Calculated properties

K₂RbCsSb₂O₅ (No. 8) was studied in r2SCAN meta-GGA, where its energy above the ground-state hull equals 18 meV atom⁻¹, its cohesive energy (E_coh) equals 3.69 eV atom⁻¹, its density equals 4.01 g/cm³ and its spin-orbit-corrected formation energy per atom equals -1.643 eV atom⁻¹.
The (001) facet of InMg₂AgSe₄ (No. 8) (outermost layer Mg, subsurface Se, from the bulk band edges) was studied in HSE06 hybrid DFT, where its conduction band minimum below the vacuum level equals 4.15 eV.